At the r2SCAN+U level, La2ZnNiO6 (C2/m) shows an average Bader charge of La of 2.16 e, an average Bader charge of Zn of 1.42 e, an average Bader charge of Ni of 1.52 e and an average Bader charge of O of -1.21 e. At the r²SCAN level, hexagonal LaAu₂In intermetallic (P6₃/mmc, #194) shows an average Bader charge of La of 1.64 e, an average Bader charge of Au of -0.98 e and an average Bader charge of In of 0.31 e. At the r²SCAN level, tetragonal lanthanum iridium zinc carbide La₂IrZnC (P4/mmm, #123) shows an average Bader charge of La of 1.48 e, an average Bader charge of Ir of -0.79 e, an average Bader charge of Zn of -0.89 e and an average Bader charge of C of -1.29 e. According to r2SCAN+rVV10, monoclinic Cl8 K2 Po1 (C2/m, #12) has an average Bader charge of K of 0.88 e, an average Bader charge of Po of 2.04 e and an average Bader charge of Cl of -0.48 e.